Simulation summary

Calculations on Y4Se7S in P1 with DFT (r2SCAN) yield an energy above hull of 34 meV/atom, a cohesive energy of 4.92 eV/atom and a density of 5.69 g/cm³.
With DFT (r2SCAN), we obtain for MnNa2S3 in C2/m an energy above hull of 12 meV/atom, a cohesive energy of 3.46 eV/atom and a density of 2.90 g/cm³.
With DFT (r2SCAN), we obtain for Cr2PmCsO8 in P-3m1 (remark: 4f levels left out) an energy above hull of 0.0 meV/atom and a density of 3.44 g/cm³.
Calculations on ZnAg5F8 in I-4 with DFT (r2SCAN) yield an energy above hull of 26 meV/atom, a cohesive energy of 3.12 eV/atom and a density of 6.90 g/cm³.